Simulation summary

| Compound | Symmetry | Method | Result |
|---|---|---|---|
| HfTiRhIr | F-43m | r²SCAN | average Bader volume per Hf atom 12.3 Å³; average Bader volume per Ti atom 9.7 Å³; average Bader volume per Rh atom 19.3 Å³; average Bader volume per Ir atom 23.2 Å³ |
| CaCl$_3$K | #63 | r2SCAN+rVV10 | average Bader volume per K atom 20.6 Å³; average Bader volume per Ca atom 13.0 Å³; average Bader volume per Cl atom 33.6 Å³ |
| Sn$_5$Sr$_2$Zn$_3$ | #72 | r²SCAN | average Bader volume per Sr atom 21.5 Å³; average Bader volume per Zn atom 20.2 Å³; average Bader volume per Sn atom 31.5 Å³ |
| SrCaZn2Si2 | P-3m1 | r²SCAN | average Bader volume per Sr atom 19.8 Å³; average Bader volume per Ca atom 14.2 Å³; average Bader volume per Zn atom 20.2 Å³; average Bader volume per Si atom 30.0 Å³ |
| AgAsO$_3$ | #15 | r²SCAN | average Bader volume per Ag atom 18.4 Å³; average Bader volume per As atom 8.4 Å³; average Bader volume per O atom 14.9 Å³ |
| Zr3Mn8Al | P3m1 | r²SCAN | average Bader volume per Zr atom 15.6 Å³; average Bader volume per Mn atom 15.9 Å³; average Bader volume per Al atom 15.9 Å³ |
| BiO$_6$ScSr$_2$ | #14 | r²SCAN | average Bader volume per Sr atom 16.4 Å³; average Bader volume per Bi atom 12.0 Å³; average Bader volume per Sc atom 8.3 Å³; average Bader volume per O atom 14.2 Å³ |
| CsMnO2 | C2/c | r2SCAN+U | average Bader volume per Cs atom 39.0 Å³; average Bader volume per Mn atom 12.4 Å³; average Bader volume per O atom 18.5 Å³ |
| Ca$_7$Mg | #139 | r²SCAN | average Bader volume per Ca atom 35.6 Å³; average Bader volume per Mg atom 69.5 Å³ |
| RuScY | #189 | r²SCAN | average Bader volume per Y atom 16.8 Å³; average Bader volume per Sc atom 12.8 Å³; average Bader volume per Ru atom 34.9 Å³ |
| AsCdFe$_2$O$_4$ | #15 | r2SCAN+U | average Bader volume per Cd atom 13.7 Å³; average Bader volume per Fe atom 10.0 Å³; average Bader volume per As atom 15.2 Å³; average Bader volume per O atom 11.8 Å³ |
| Mg$_5$Pt$_6$Sb | #71 | r²SCAN | average Bader volume per Mg atom 5.2 Å³; average Bader volume per Pt atom 24.6 Å³; average Bader volume per Sb atom 17.9 Å³ |
| Al$_4$GaIr | #141 | r²SCAN | average Bader volume per Ir atom 40.8 Å³; average Bader volume per Ga atom 30.7 Å³; average Bader volume per Al atom 8.3 Å³ |
| CoCrF$_6$K | #2 | r2SCAN+U | average Bader volume per K atom 23.0 Å³; average Bader volume per Co atom 9.2 Å³; average Bader volume per Cr atom 7.4 Å³; average Bader volume per F atom 15.0 Å³ |
| Au$_9$Ca$_3$Si$_2$ | #58 | r²SCAN | average Bader volume per Ca atom 13.2 Å³; average Bader volume per Au atom 23.7 Å³; average Bader volume per Si atom 12.9 Å³ |
| RbCeCo2Cl8 | R-3 | r2SCAN+U+rVV10 | average Bader volume per Rb atom 29.8 Å³; average Bader volume per Ce atom 20.1 Å³; average Bader volume per Co atom 12.9 Å³; average Bader volume per Cl atom 31.5 Å³ |
| CsLiSO4 | P21/c | r²SCAN | average Bader volume per Cs atom 35.9 Å³; average Bader volume per Li atom 3.0 Å³; average Bader volume per S atom 3.4 Å³; average Bader volume per O atom 17.2 Å³ |
| CuMg$_4$Rh$_3$ | #139 | r²SCAN | average Bader volume per Mg atom 5.3 Å³; average Bader volume per Rh atom 25.7 Å³; average Bader volume per Cu atom 20.0 Å³ |
| Cs2AgSnCl6 | I4/mmm | r2SCAN+rVV10 | average Bader volume per Cs atom 37.4 Å³; average Bader volume per Ag atom 17.6 Å³; average Bader volume per Sn atom 16.6 Å³; average Bader volume per Cl atom 30.2 Å³ |
| BiInS2 | R-3m | r2SCAN+rVV10 | average Bader volume per Bi atom 22.7 Å³; average Bader volume per In atom 25.3 Å³; average Bader volume per S atom 27.1 Å³ |
| La$_8$P$_3$SeTe$_4$ | #166 | r2SCAN+rVV10 | average Bader volume per La atom 23.7 Å³; average Bader volume per P atom 33.0 Å³; average Bader volume per Te atom 42.0 Å³; average Bader volume per Se atom 33.2 Å³ |
| GaGeIr$_2$La | #129 | r²SCAN | average Bader volume per La atom 20.2 Å³; average Bader volume per Ir atom 22.6 Å³; average Bader volume per Ga atom 13.8 Å³; average Bader volume per Ge atom 14.4 Å³ |
| Zr4Ru3Ir | Pmmm | r²SCAN | average Bader volume per Zr atom 12.9 Å³; average Bader volume per Ru atom 21.4 Å³; average Bader volume per Ir atom 23.5 Å³ |
| Cs8Sb2Se | Immm | r2SCAN+rVV10 | average Bader volume per Cs atom 41.1 Å³; average Bader volume per Sb atom 66.6 Å³; average Bader volume per Se atom 52.1 Å³ |
| AlIr$_5$Ti$_4$ | #123 | r²SCAN | average Bader volume per Ti atom 8.8 Å³; average Bader volume per Ir atom 21.4 Å³; average Bader volume per Al atom 5.1 Å³ |
| FeI$_6$Zr | #162 | r2SCAN+U+rVV10 | average Bader volume per Fe atom 12.8 Å³; average Bader volume per Zr atom 14.0 Å³; average Bader volume per I atom 45.3 Å³ |
| Au$_4$Ca$_2$CuGa$_3$ | #115 | r²SCAN | average Bader volume per Ca atom 14.5 Å³; average Bader volume per Cu atom 15.4 Å³; average Bader volume per Au atom 26.6 Å³; average Bader volume per Ga atom 16.4 Å³ |
| Fe2Cu2Al3 | Cmmm | r²SCAN | average Bader volume per Fe atom 15.2 Å³; average Bader volume per Cu atom 15.5 Å³; average Bader volume per Al atom 9.4 Å³ |
| BaZnOTe | P63mc | r2SCAN+rVV10 | average Bader volume per Ba atom 27.0 Å³; average Bader volume per Zn atom 15.3 Å³; average Bader volume per O atom 18.0 Å³; average Bader volume per Te atom 41.3 Å³ |
| In$_2$SbTi$_8$ | #12 | r²SCAN | average Bader volume per Ti atom 15.1 Å³; average Bader volume per In atom 26.0 Å³; average Bader volume per Sb atom 28.5 Å³ |
| O$_8$RbSe$_2$Tb | #147 | r²SCAN | average Bader volume per Rb atom 27.8 Å³; average Bader volume per Tb atom 14.2 Å³; average Bader volume per Se atom 8.5 Å³; average Bader volume per O atom 18.5 Å³ |
| CuZn2F8 | P-1 | r2SCAN+rVV10 | average Bader volume per Cu atom 6.5 Å³; average Bader volume per Zn atom 8.9 Å³; average Bader volume per F atom 12.5 Å³ |